Formula & Symmetry & Case & Method & Remark & Result \\
\hline
non-crystalline Ge–Te–Se (14 at.% Ge, 73 at.% Te and 13 at.% Se) & - & - & r²SCAN+rVV10 & a learned potential made the glass & harmonic c_V at 500 K 0.217 J g⁻¹ K⁻¹; harmonic c_V at 600 K 0.218 J g⁻¹ K⁻¹ \\
NSnSr2Zn & P21/m, no. 11 & - & r²SCAN+rVV10 & - & real part of the dielectric function at 633 nm 4.8; imaginary part of the dielectric function at 633 nm 8.6 \\
As7Ga8Sb & F-43m, no. 216 & O substitutional on Sb, growth conditions giving the lowest defect formation energy & r²SCAN with HSE06 band edges & - & ΔE_f(q = +1) with the Fermi energy at the VBM 1.38 eV; ΔE_f(q = -1) with the Fermi energy at the VBM 2.66 eV \\
scrutinyite-type stannic oxide & - & - & r2SCAN & - & a-axis hole mass m_h,a 3.2 m_0; m*_h,b 3.2 m_0; hole mass parallel to the c-axis 12 m_0 \\
AgCl4CoCs & P21/m, no. 11 & - & r²SCAN+U+rVV10 & - & a-axis hole mass m_h,a 1.6 m_0; m*_h,b 10 m_0 \\
Ga2S5Sb2Se & C2, no. 5 & - & SCAN & - & harmonic average of the effective mass of holes over crystal directions 0.904 m_0 \\
AlBaMg2Pt & P4/mmm, no. 123 & - & r2SCAN & - & ρ × λ (worst axis) 56.6 ×10⁻¹⁶ Ω m²; transport spin polarisation 49 % \\
Ta8Ru3Cd & P4/mmm & - & LDA & - & mean density of states in a window of roughly ±0.4 eV centred on E_F 0.857 states/eV per atom \\